First-principles data

- GaRu8 (space group I4/mmm): HSEsol DOS near EF (about ±0.2 eV) 0.517 states/eV per atom
- TiSi4TaC6 (space group P3m1): N12 (remark: doubtful: the average over energy may be far from the value at the Fermi level itself, and can even change the other way) DOS near EF (about ±0.4 eV) 0.177 states/eV per atom
- Ru2CeCP (space group Cmcm): r2SCAN shear modulus μ 83.4 GPa, modulus of elasticity 218 GPa, Poisson's ratio 0.31, ρ_calc 8.47 g cm⁻³, bulk modulus −V(∂P/∂V) 186 GPa, A^U 0.24
- beta-divanadium nitride, double counting: fixed, bands: pbesol, kelvin: 600: PBEsol+DMFT at 600 K with a fixed double counting smaller of the magnetic-ion shares of the valence and conduction band edge states in DMFT, taken as 0 when no gap exists or a wide band sets it 0.00 %